First-principles data

[DFT-r2SCAN] Sc6S5(001) surface (space group C2/m), outermost layer 3 Sc, subsurface 3 S: WF = 4.02 eV
[r2SCAN+rVV10] PbHgBr4 (space group C2/m): energy above the ground-state hull = 46 meV atom⁻¹, crystal binding energy relative to isolated atoms = 2.38 eV atom⁻¹, density = 6.23 g/cc, formation energy with SOC = -0.701 eV atom⁻¹
[r2SCAN with HSE06 band edges] ZnZrNb2O8 (space group P2), N replacing O, Wyckoff 2e, x = 0.28, y = 0.8, z = 0.81 (remark: further charges may be stable): (3+/+) defect level above the top of the valence band = 1.80 eV, (3+/+) defect level below the bottom of the conduction band = 3.06 eV, (+/0) defect level above the top of the valence band = 1.90 eV, (+/0) defect level below the bottom of the conduction band = 2.96 eV, (0/-) defect level above the top of the valence band = 2.06 eV, (0/-) defect level below the bottom of the conduction band = 2.80 eV
[r2SCAN + spin-orbit coupling] K3Tl(SeO4)2 (space group P-3m1): spin splitting ΔEVB = 0.00 meV, α (VB spin splitting) = 0.00 eV Å, conduction-band spin splitting = 0.00 meV, conduction band spin splitting parameter αc = 0.00 eV Å
[r2SCAN+rVV10 with HSE06 band edges] film of YSe (100) on Sr2Sn (001) (remark: this method failed a lab check: a barrier's change between two metals on one substrate): electron barrier height = 0.38 eV, hole barrier height = 0.15 eV
[DFT-PBEsol] W4Ag (space group I4/m) (remark: without LO-TO splitting): highest optical phonon frequency at Γ = 196 cm-1
[r2SCAN+rVV10] Si2C3 (space group R3m): cell volume per atom = 9.7 Å3/atom
[r2SCAN + spin-orbit coupling] Fr3As2Br9 (space group P-3m1): spin splitting ΔEVB = 0.00 meV, α (VB spin splitting) = 0.00 eV Å, conduction-band spin splitting = 0.00 meV, conduction band spin splitting parameter αc = 0.00 eV Å
[r2SCAN+U] Mg2TaMoO6 (space group R3), at 300 K: lattice thermal conductivity (kL) = 9.1 W/m·K, κ_lat without phonon-isotope scattering = 9.1 W/m·K, κ_lat (grain size 100 nm) = 5.0 W/m·K, lattice thermal diffusivity αL = 3.2 mm²/s, isochoric heat capacity per unit volume = 2.81 MJ/(m³ K), anharmonic phonon linewidth as a percentage of phonon frequency (weighted by heat capacity) = 1.6
[DFT-r2SCAN] Ti2Co2PdAl5 (space group P4/mbm): elastic tensor component C11 = 185 GPa, elastic tensor component C12 = 157 GPa, elastic tensor component C13 = 97.7 GPa, elastic tensor component C33 = 268 GPa, elastic tensor component C44 = 100 GPa, elastic tensor component C66 = 80.6 GPa
[SevenNet-0 (machine-learned potential)] Sc3HfTi4N8 (space group C2/m): B0 = 247 GPa
[DFT-r2SCAN] ZrCoCu (space group Cmcm): hyperbolic window width = 0.00 eV, average interband ε₂ between 800 and 2500 nm = 39
[DFT-r2SCAN] SrAgVO4(001) surface (space group P21/m), outermost layer O, subsurface Ag and V: change in distance of the outermost O atoms from the slab midplane on relaxation = 0.02 Å
[DFT-HSE06] K6Si2O7 (space group P21/c), Si vacancy: (2+/+) defect level below the bottom of the conduction band = 4.94 eV, (+/0) defect level above the top of the valence band = 1.19 eV, (+/0) defect level below the bottom of the conduction band = 4.06 eV, (0/-) defect level above the top of the valence band = 3.32 eV, (0/-) defect level below the bottom of the conduction band = 1.94 eV
[HSE06 + spin-orbit coupling] monoclinic silicon monoarsenide (space group C2/m), electron transport: maximum power factor divided by relaxation time at 300 K with a Seebeck coefficient magnitude of at least 100 μV/K = 22 ×10¹⁰ W/(m K² s)
[r2SCAN+rVV10] C8H16CuN8Pt (space group P-1): B/G ratio = 2.08, longitudinal elastic wave velocity (vl) = 3.04 km/s, shear wave velocity = 1.65 km/s, Debye sound velocity vD = 1.84 km/s, ΘD = 257 K, κ_min = 0.78 W/m·K
[r2SCAN+rVV10] Sr4SbSe2Cl (space group I4/mmm): ab-plane effective electron mass = 0.38 m_e, conduction-band effective mass along c = 0.42 m_e
[r2SCAN+rVV10] zirconium tritelluride(001) surface (space group P21/m), outermost layer 2 Te, subsurface Zr: specific surface energy = 0.20 J/m²
[r2SCAN+rVV10] amorphous Al2O3–HfO2–TiO2 (38.9 mol% Al2O3, 54.2 mol% HfO2, 6.9 mol% TiO2) (remark: a learned potential made the glass): Cahill minimum lattice thermal conductivity at 300 K = 1.1 W/m·K, high-T Cahill-Watson-Pohl minimum thermal conductivity = 1.3 W/m·K, compressional wave velocity = 5.75 km/s, transverse sound velocity vt = 3.10 km/s
[DFT-HSE06] K3Pm2TbTe6 (space group C2/m) (remark: 4f levels left out): computed E_gap = 1.87 eV
[DFT-HSE06] elemental silicon, C substitutional adjacent to a Cr interstitial: magnetic moment (q = +1) = 5 μB, magnetic moment (q = 0) = 4 μB
[DFT-r2SCAN] Y2HfAlN (space group P4/mmm): interband imaginary permittivity ε″ at 0.5 eV = 0.60, interband imaginary permittivity ε″ at 0.75 eV = 1.1, interband imaginary permittivity ε″ at 1 eV = 5.7, interband imaginary permittivity ε″ at 1.25 eV = 12, interband imaginary permittivity ε″ at 1.5 eV = 20, interband imaginary permittivity ε″ at 2 eV = 23
[DFT-HSE06] Mg3HgTe2Se2 (space group Cmm2): Debye temperature (elastic) = 193.7 K
[r2SCAN+rVV10 with HSE06 band edges] Pm-3m NiAl(110) on P42/mnm GeO2(110) (remark: this method failed a lab check: a barrier's change between two metals on one substrate): electron barrier height = 0.607 eV, hole barrier height = 3.14 eV